Within r2SCAN+D3(BJ), EuGe2-type BaSi₂ is found to have a N(E) within ~0.2 eV of EF of 0.304 states/eV per atom and an average Fermi velocity of 5.904 10⁵ m/s. Ga₃In₂As₄Sb [R3m, #160] was studied in DFT-PBEsol, where its lowest optical-branch frequency at the BZ center (negative for an imaginary mode) equals 27.60 cm⁻¹. SnCaTl₂O₆ [R3, #146] was studied in DFT-r2SCAN, where its effective mass of electrons equals 0.26 m₀. Within SOGGA, CuIr₆Fe [P4/mmm, #123] (-1.2% [110] uniaxial strain) is found to have a N(E) within ~0.2 eV of EF of 1.192 states/eV per atom and a maximum spin magnetic moment on a single atom of 0.000 μ_B.